Simulation summary

At the WC level, CdAsP in I2_12_12_1 shows a unit cell volume (12 atoms) of 276.8 Å³.
According to optB86b-vdW, alpha-Sn2Hg3K2S8 has a unit cell volume of 1640 Å³, a number of formula units Z of 4 and a volume per atom of 27.33 Å³.
According to MACE-MPA-0 (machine-learned potential), Pd2Nb3Ta3 in R32 has a unit cell volume (hexagonal axes) of 415.3 Å³, a number of atoms in the cell of 24 and a volume per atom of 17.30 Å³.
According to r²SCAN, Sn3Ga2 in R-3c has a unit cell volume (hexagonal axes) of 741.6 Å³ and a number of formula units Z of 6.